Calculated properties

Pt<sub>5</sub>Co<sub>2</sub>Sn in No. 139, lattice fixed to that of Ni<sub>5</sub>Co<sub>2</sub>Sn
functional: PBEsol+DMFT
max. long-lived d moment (PM state): 0.686 Bohr magnetons
instantaneous d-shell moment (maximum over sites): 1.532 Bohr magnetons
quasiparticle mass enhancement: 1.652